Calculated properties

With r2SCAN + spin-orbit coupling, we obtain for conduction electrons in ZnTiF$_{6}$ (space group R$\bar{3}$, no. 148) (remark: The electrons are so heavy that they may hop rather than move in bands, which the calculation assumes) a thermopower at 300 K for a doping level of 1e+18 cm⁻³ of -862 μV K⁻¹, a thermopower at 300 K for a doping level of 1e+19 cm⁻³ of -663 μV K⁻¹, a thermopower at 300 K for a doping level of 1e+20 cm⁻³ of -465 μV K⁻¹ and a thermopower at 300 K for a doping level of 1e+21 cm⁻³ of -266 μV K⁻¹. With r2SCAN + spin-orbit coupling, we obtain for conduction electrons in Cu$_{3}$VTe$_{3}$S (space group R3m, no. 160) (remark: The undoped crystal's own electrons and holes change the coefficient by 10 μV/K or more up to 10¹⁹ per cm³ at 600 K and up to 10²⁰ at 900 K, and the second set's often at heavier doping and lower temperature too. Those values, of which some even have their sign reversed, hang on the gap, and on giving electrons and holes the same relaxation time. r2SCAN usually makes a gap too narrow. HSE06 gives these bands a gap of 0.99 eV) a thermopower at 300 K for a doping level of 1e+18 cm⁻³ of -687 μV K⁻¹, a thermopower at 300 K for a doping level of 1e+19 cm⁻³ of -489 μV K⁻¹, a thermopower at 300 K for a doping level of 1e+20 cm⁻³ of -295 μV K⁻¹ and a thermopower at 300 K for a doping level of 1e+21 cm⁻³ of -131 μV K⁻¹. With HSE06 + spin-orbit coupling, we obtain for p-type conduction in antiperovskite Li$_{3}$OBr (space group Pm$\bar{3}$m, no. 221) a thermopower at 300 K for a doping level of 1e+18 cm⁻³ of 668 μV K⁻¹, a thermopower at 300 K for a doping level of 1e+19 cm⁻³ of 470 μV K⁻¹, a thermopower at 300 K for a doping level of 1e+20 cm⁻³ of 282 μV K⁻¹ and a thermopower at 300 K for a doping level of 1e+21 cm⁻³ of 129 μV K⁻¹. With r2SCAN + spin-orbit coupling, we obtain for p-type conduction in Cu$_{3}$PO$_{4}$ (space group I$\bar{4}$2m, no. 121) (remark: The undoped crystal's own electrons and holes change the coefficient by 10 μV/K or more up to 10²¹ per cm³ at 300 K, up to 10²¹ at 600 K and up to 10²¹ at 900 K, and the second set's often at heavier doping and lower temperature too. Those values, of which some even have their sign reversed, hang on the overlap, and on giving electrons and holes the same relaxation time. r2SCAN can close a real gap. HSE06 gives these bands a gap of 1.26 eV) a thermopower at 300 K for a doping level of 1e+18 cm⁻³ of 0 μV K⁻¹, a thermopower at 300 K for a doping level of 1e+19 cm⁻³ of 1 μV K⁻¹, a thermopower at 300 K for a doping level of 1e+20 cm⁻³ of 9 μV K⁻¹ and a thermopower at 300 K for a doping level of 1e+21 cm⁻³ of 46 μV K⁻¹. With r2SCAN + spin-orbit coupling, we obtain for holes in Ca4Al6O13 (space group I-43m) (remark: The holes are so heavy that they may hop rather than move in bands, which the calculation assumes) a thermopower at 300 K for a doping level of 1e+18 cm⁻³ of 828 μV K⁻¹, a thermopower at 300 K for a doping level of 1e+19 cm⁻³ of 630 μV K⁻¹, a thermopower at 300 K for a doping level of 1e+20 cm⁻³ of 431 μV K⁻¹ and a thermopower at 300 K for a doping level of 1e+21 cm⁻³ of 230 μV K⁻¹. With HSE06 + spin-orbit coupling, we obtain for electrons in BaH2SiP4O14 (space group P-1) a thermopower at 300 K for a doping level of 1e+18 cm⁻³ of -414 μV K⁻¹, a thermopower at 300 K for a doping level of 1e+19 cm⁻³ of -222 μV K⁻¹ and a thermopower at 300 K for a doping level of 1e+20 cm⁻³ of -74 μV K⁻¹. With HSE06 + spin-orbit coupling, we obtain for p-type conduction in hexagonal CaAl$_{2}$O$_{4}$ a thermopower at 300 K for a doping level of 1e+18 cm⁻³ of 640 μV K⁻¹, a thermopower at 300 K for a doping level of 1e+19 cm⁻³ of 442 μV K⁻¹, a thermopower at 300 K for a doping level of 1e+20 cm⁻³ of 248 μV K⁻¹ and a thermopower at 300 K for a doping level of 1e+21 cm⁻³ of 77 μV K⁻¹. With r2SCAN + spin-orbit coupling, we obtain for p-type conduction in B-V$_{2}$O$_{5}$ a thermopower at 300 K for a doping level of 1e+18 cm⁻³ of 642 μV K⁻¹, a thermopower at 300 K for a doping level of 1e+19 cm⁻³ of 444 μV K⁻¹, a thermopower at 300 K for a doping level of 1e+20 cm⁻³ of 251 μV K⁻¹ and a thermopower at 300 K for a doping level of 1e+21 cm⁻³ of 88 μV K⁻¹. Calculations on conduction electrons in BaO (space group P6$_{3}$/mmc, no. 194) with r2SCAN + spin-orbit coupling yield a thermopower at 300 K for a doping level of 1e+18 cm⁻³ of -386 μV K⁻¹, a thermopower at 300 K for a doping level of 1e+19 cm⁻³ of -197 μV K⁻¹, a thermopower at 300 K for a doping level of 1e+20 cm⁻³ of -73 μV K⁻¹ and a thermopower at 300 K for a doping level of 1e+21 cm⁻³ of -35 μV K⁻¹. Calculations on conduction electrons in Cu$_{2}$O (space group Cmcm, no. 63) with HSE06 + spin-orbit coupling yield a thermopower at 300 K for a doping level of 1e+18 cm⁻³ of -522 μV K⁻¹, a thermopower at 300 K for a doping level of 1e+19 cm⁻³ of -325 μV K⁻¹, a thermopower at 300 K for a doping level of 1e+20 cm⁻³ of -139 μV K⁻¹ and a thermopower at 300 K for a doping level of 1e+21 cm⁻³ of -32 μV K⁻¹. With r2SCAN + spin-orbit coupling, we obtain for electrons in Na4MgSi2Se6 (space group C2) a thermopower at 300 K for a doping level of 1e+18 cm⁻³ of -538 μV K⁻¹, a thermopower at 300 K for a doping level of 1e+19 cm⁻³ of -344 μV K⁻¹, a thermopower at 300 K for a doping level of 1e+20 cm⁻³ of -175 μV K⁻¹ and a thermopower at 300 K for a doping level of 1e+21 cm⁻³ of -62 μV K⁻¹. With HSE06 + spin-orbit coupling, we obtain for p-type conduction in Ba$_{2}$As$_{6}$O$_{11}$ (space group P1, no. 1) a thermopower at 300 K for a doping level of 1e+18 cm⁻³ of 671 μV K⁻¹, a thermopower at 300 K for a doping level of 1e+19 cm⁻³ of 473 μV K⁻¹, a thermopower at 300 K for a doping level of 1e+20 cm⁻³ of 277 μV K⁻¹ and a thermopower at 300 K for a doping level of 1e+21 cm⁻³ of 92 μV K⁻¹. Calculations on p-type conduction in chalcopyrite CuGaTe$_{2}$ (space group I$\bar{4}$2d, no. 122) with HSE06 + spin-orbit coupling yield a thermopower at 300 K for a doping level of 1e+18 cm⁻³ of 420 μV K⁻¹, a thermopower at 300 K for a doping level of 1e+19 cm⁻³ of 231 μV K⁻¹, a thermopower at 300 K for a doping level of 1e+20 cm⁻³ of 86 μV K⁻¹ and a thermopower at 300 K for a doping level of 1e+21 cm⁻³ of 28 μV K⁻¹. Calculations on p-type conduction in B1 SrO with r2SCAN + spin-orbit coupling yield a thermopower at 300 K for a doping level of 1e+18 cm⁻³ of 719 μV K⁻¹, a thermopower at 300 K for a doping level of 1e+19 cm⁻³ of 522 μV K⁻¹, a thermopower at 300 K for a doping level of 1e+20 cm⁻³ of 333 μV K⁻¹ and a thermopower at 300 K for a doping level of 1e+21 cm⁻³ of 180 μV K⁻¹. Calculations on conduction electrons in La$_{2}$Si$_{4}$CN$_{6}$ (space group Pnma, no. 62) with r2SCAN + spin-orbit coupling yield a thermopower at 300 K for a doping level of 1e+18 cm⁻³ of -564 μV K⁻¹, a thermopower at 300 K for a doping level of 1e+19 cm⁻³ of -367 μV K⁻¹, a thermopower at 300 K for a doping level of 1e+20 cm⁻³ of -179 μV K⁻¹ and a thermopower at 300 K for a doping level of 1e+21 cm⁻³ of -45 μV K⁻¹. Calculations on p-type conduction in Y$_{4}$C$_{7}$ (space group P2$_{1}$/c, no. 14) with HSE06 + spin-orbit coupling yield a thermopower at 300 K for a doping level of 1e+18 cm⁻³ of 462 μV K⁻¹, a thermopower at 300 K for a doping level of 1e+19 cm⁻³ of 273 μV K⁻¹, a thermopower at 300 K for a doping level of 1e+20 cm⁻³ of 132 μV K⁻¹ and a thermopower at 300 K for a doping level of 1e+21 cm⁻³ of 39 μV K⁻¹.